Formula & Symmetry & Theory & Remark & Result & experiment \\
\hline
BaMo$_4$O$_8$(PO$_4$)$_2$ & I$\bar{4}$2m, #121 & HSE06 & - & electronic part of the relative permittivity (ε$_{el}$) 3.52; refr. index 1.88; optical anisotropy Δn 0.088; sub-bandgap reflectance 0.093; electronic polarizability volume 34.3 Å³ per formula unit & - \\
Ca$_2$Ge$_7$O$_{16}$ & P$\bar{4}$b2, #117 & r²SCAN & - & electronic part of the relative permittivity (ε$_{el}$) 3.30; ionic permittivity 6.21; refr. index 1.82; optical anisotropy Δn 0.003; sub-bandgap reflectance 0.084; electronic polarizability volume 31.2 Å³ per formula unit & - \\
paraelectric BaAl$_2$O$_4$ & - & HSE06 & - & electronic part of the relative permittivity (ε$_{el}$) 2.77; refr. index 1.66; optical anisotropy Δn 0.011; sub-bandgap reflectance 0.062; electronic polarizability volume 9.24 Å³ per formula unit & BaAl2O4 (P63): refractive index = 1.683 (at 589 nm) \\
Y(SeO$_3$)F & P2$_1$/c, #14 & r²SCAN & - & electronic part of the relative permittivity (ε$_{el}$) 3.39; ionic permittivity 7.11; refr. index 1.84; optical anisotropy Δn 0.154; sub-bandgap reflectance 0.088; electronic polarizability volume 8.56 Å³ per formula unit & - \\
YSeS & Immm, #71 & r²SCAN & has imaginary modes & electronic part of the relative permittivity (ε$_{el}$) 7.09; refr. index 2.66; optical anisotropy Δn 0.337; sub-bandgap reflectance 0.206; electronic polarizability volume 11.5 Å³ per formula unit; highest infrared-active longitudinal optical mode frequency 319 cm-1 & - \\
Sr$_3$MgPtO$_6$ & R$\bar{3}$c, #167 & r²SCAN & - & electronic part of the relative permittivity (ε$_{el}$) 4.13; ionic permittivity 7.57; refr. index 2.03; optical anisotropy Δn 0.057; sub-bandgap reflectance 0.116; electronic polarizability volume 18.2 Å³ per formula unit & - \\
SrSn$_2$Te$_3$ & Immm, #71 & HSE06 & - & electronic part of the relative permittivity (ε$_{el}$) 17.9; refr. index 4.23; optical anisotropy Δn 1.063; sub-bandgap reflectance 0.381; electronic polarizability volume 41.1 Å³ per formula unit & - \\
scheelite-type BaMoO4 & I41/a & HSEsol & - & electronic part of the relative permittivity (ε$_{el}$) 3.32 & - \\